Task: estimate the r²SCAN result for Mg4IrAg (C2/m).
Answer: Ag-site Vzz -1.75 ×10²¹ V/m² and (Vxx − Vyy)/Vzz at the Ag site 0.89

Task: estimate the r²SCAN result for Ta2Co3Zn2 (R-3m).
Answer: Ta-site Vzz 30.1 ×10²¹ V/m², (Vxx − Vyy)/Vzz at the Ta site 0.00, Ta NQCC (absolute value) 2310 MHz, highest NQR transition frequency for Ta 495 MHz, Zn-site Vzz -3.16 ×10²¹ V/m² and (Vxx − Vyy)/Vzz at the Zn site 0.00

Task: estimate the r²SCAN result for Nb3Mn (Cmcm).
Answer: Mn-site Vzz -0.67 ×10²¹ V/m², (Vxx − Vyy)/Vzz at the Mn site 0.62, Mn NQCC (absolute value) 5.35 MHz and highest NQR transition frequency for Mn 1.51 MHz

Q: What does r²SCAN give for Ir2ZnSn2 (Immm)?
A: The Zn-site Vzz is 13.8 ×10²¹ V/m², the (Vxx − Vyy)/Vzz at the Zn site is 0.66, the Zn NQCC (absolute value) is 40.6 MHz, the highest NQR transition frequency for Zn is 11.4 MHz, the Sn-site Vzz is -7.23 ×10²¹ V/m² and the (Vxx − Vyy)/Vzz at the Sn site is 0.14.

Task: estimate the r²SCAN result for Ta2MnFe3 (P6_3/mmc).
Answer: Ta-site Vzz 3.59 ×10²¹ V/m², (Vxx − Vyy)/Vzz at the Ta site 0.00, Ta NQCC (absolute value) 275 MHz, highest NQR transition frequency for Ta 58.9 MHz, Mn-site Vzz -1.31 ×10²¹ V/m² and (Vxx − Vyy)/Vzz at the Mn site 0.00

Q: What does r²SCAN give for YPaN2Te (I4mm)?
A: The Y-site Vzz is 6.57 ×10²¹ V/m², the (Vxx − Vyy)/Vzz at the Y site is 0.00, the Pa-site Vzz is 52.6 ×10²¹ V/m², the (Vxx − Vyy)/Vzz at the Pa site is 0.00, the N-site Vzz is 1.29 ×10²¹ V/m² and the (Vxx − Vyy)/Vzz at the N site is 0.75.

Q: What does r²SCAN give for La2Cu3AgGa4 (P-4m2)?
A: The La-site Vzz is 5.86 ×10²¹ V/m², the (Vxx − Vyy)/Vzz at the La site is 0.00, the La NQCC (absolute value) is 29.2 MHz, the highest NQR transition frequency for La is 6.26 MHz, the Ag-site Vzz is -0.84 ×10²¹ V/m² and the (Vxx − Vyy)/Vzz at the Ag site is 0.00.

Q: What does r²SCAN give for BaZrSi2O7 (C2)?
A: The Ba-site Vzz is 19.7 ×10²¹ V/m², the (Vxx − Vyy)/Vzz at the Ba site is 0.73, the Ba NQCC (absolute value) is 112 MHz, the highest NQR transition frequency for Ba is 61.0 MHz, the Zr-site Vzz is -6.82 ×10²¹ V/m² and the (Vxx − Vyy)/Vzz at the Zr site is 0.09.